crystal optics for second-harmonic generation (r²SCAN's bands, shifted to HSE06's gap) run on Hf7TiO16 [P1] finished: shortest phase-matched second-harmonic wavelength = 453 nm, double refraction for 1064 nm light = 0.053, walk-off angle along the optimal phase-matching direction at 1064 nm = 0.4 °